Simulation summary

r²SCAN gives BiTaHf₂ (P4/mmm) a permittivity at 633 nm (ε1) of 3.7 and a permittivity at 633 nm (ε2) of 22.
HSE06 gives GaN a calculated band gap of 3.16 eV. Measurements on it find a band gap of 3.4 eV (wurtzite, at Γ).
r²SCAN predicts that Ni₄VZr₄P₄ (I4/m) has an electrons per atom (filled shells, P 3p) of 3.8 and a band centre from the Fermi level (filled shells, P 3p) of -4.77 eV.
r2SCAN+U and HSE06 gives CrLi₃F₆ (Pna2₁) a highest polar longitudinal frequency of 680 cm-1.